[PW91] Ti2CN (P4/mmm, tetragonal): unit cell volume = 39.65 Å³, number of formula units Z = 1
[rev-vdW-DF2] C2HgN2S2 (Cmce, orthorhombic): volume of the unit cell = 539.7 Å³, number of atoms in the cell = 28